[r²SCAN+rVV10] AgSbBr4 [P2/c]: mass density = 4.95 g cm⁻³, decomposition energy ΔEd (compound minus competing phases) = 32 meV/atom, cohesive energy Ec = 2.54 eV atom⁻¹
[r2SCAN] KFeS2 [C2/c]: formation energy from the elements = -1.0 eV atom⁻¹